Calculated properties

Formula & Space group & Method & Constant-volume heat capacity (Cv, 50 K) [J/(mol K)] & Constant-volume heat capacity (Cv, 100 K) [J/(mol K)] & Constant-volume heat capacity (Cv, 200 K) [J/(mol K)] & Constant-volume heat capacity (Cv, 298 K) [J/(mol K)] & Constant-volume heat capacity (Cv, 600 K) [J/(mol K)] & Constant-volume heat capacity (Cv, 1000 K) [J/(mol K)] \\
\hline
chondrodite (Mg$_{5}$Si$_{2}$O$_{8}$F$_{2}$) & - & r²SCAN & 17 & 87 & 219 & 294 & 379 & 406 \\
(H$_{3}$O)$_{2}$ZrF$_{6}$ & C2/c & r²SCAN+rVV10 & 34 & 90 & 168 & 212 & 274 & 314 \\
C7H2NBr2Cl & P21/m & r²SCAN+rVV10 & 53 & 90 & 138 & 173 & 240 & 280 \\
CaMgGe & Pnma & r²SCAN & 18.3 & 46.2 & 65.1 & 70.2 & 73.5 & 74.4 \\